Calculated properties

## LiTl in Pm$\bar{3}$m
isotropic Eliashberg theory in PBEsol results
isotropic Eliashberg T$_c$: 2.1 K

## ordered Ta$_{0.5}$Nb$_{0.5}$N in P$\bar{6}$m2, 2/2 superlattice
PET-OMat-S (machine-learned potential) results
average volume per atom: 11.0 Å^3/atom

## KCuTe in P63/mmc
r²SCAN results
mass per unit volume: 4.43 g cm⁻³
E$_{coh}$: 3.04 eV per atom

## Ti$_2$CrFe$_4$Be in P4/mmm
r²SCAN results
300 K resistivity of 8-nm-wide square nanowires calculated with the r²SCAN functional: 69.3 uOhm cm